First-principles data

According to DFT (PBEsol), NbSiC2 in P3m1 has a cell volume V of 97.04 Å³, a number of atoms in the cell of 8 and a volume per atom of 12.13 Å³.

At the optB88-vdW level, 3C-gallium monophosphide shows a cell volume V of 168.2 Å³ and a number of formula units Z of 4.

According to r2SCAN meta-GGA, PbSn in #166 has a cell volume V (hexagonal axes) of 929.5 Å³ and a number of formula units Z of 12.

According to SevenNet-l3i5 (machine-learned potential), TaMoC₂ in #187 has a cell volume V (4 atoms) of 43.91 Å³.